Computed values

Calculations on BeAl3As3I2(010) surface in No. 20 with HSE06, with the vacuum from r2SCAN+rVV10 yield a surface ionisation energy by HSE06 of 5.52 eV and a surface electron affinity by HSE06 at the most stable face of 3.01 eV. With anisotropic Eliashberg theory in r2SCAN, we obtain for YScS2 in No. 187 a superconducting temperature by anisotropic Eliashberg theory in r2SCAN of 0.0 K. When Cs2Se (phase not stated) is measured, the density is 4.39 g/cm³ (pycnometric). With HSE06 hybrid DFT, we obtain for dicesium selenide (Cs2Se) in No. 225 a calculated least direct gap of 3.17 eV and a density of 3.80 g/cm³. With HSE06 hybrid DFT, we obtain for Cs4NaBiSe in No. 160 a volume of 56 Å³ per atom. With GGA-PBEsol, we obtain for zirconium(IV) carbide (ZrC) in No. 225 (with the lattice vectors of TiC) a density of states within about 0.2 eV of the Fermi level of 0.125 states/eV per atom, a Drude plasma energy (mean over directions) of 3.936 eV and a resistivity times mean free path, ρλ (mean over directions) of 22.89 10⁻¹⁶ Ω m². With GGA-PBEsol, we obtain for TiHfC2 in P4/mmm a density of 9.314 g/cm³, a mean distance to the nearest neighbour of 2.230 Å, a lattice constant a of 3.164 Å, a lattice constant c of 4.460 Å and a mean distance from the Hf site to its 6 nearest neighbours of 2.235 Å. Calculations on perovskite yttrium orthochromite (double counting: following, kelvin: 600) with PBEsol+DMFT at 600 K yield a magnetic ions' share of the states at the poorer edge of the gap by DMFT, taken as 0 if there is no gap or a wide band sets it of 78 % and a mean lasting moment of the Cr atoms by DMFT of 2.9 μB. With PET-MAD-S 1.6+D3(BJ) (machine-learned potential), we obtain for a two-dimensional (2D) nanosheet of 3R-zinc thioindate (N = 2 layers) a cleavage energy of 0.6 J/m².